Within phonons alone in r2SCAN, at 300 K, NiSi2 (Fm-3m) (spin-orbit: if heavy) is found to have a phonon contribution to the electrical resistivity at room temperature at the r2SCAN level, with any spin-orbit coupling (SOC) correction included of 11.69 uOhm cm and a conduction-electron mean free path at room temperature calculated with r2SCAN plus any correction for spin-orbit interaction of 14.0 nm.